{"formula": "rhombohedral NaGeBr3", "sg": "R-3", "xc": "r2SCAN+rVV10", "total spin moment [μB/formula unit]": 0.00}
{"formula": "Sc2Fe2CoAl", "sg": "C2/m", "xc": "DFT-r2SCAN", "remark": "another spin order may be lower", "total spin moment [μB/formula unit]": 3.87}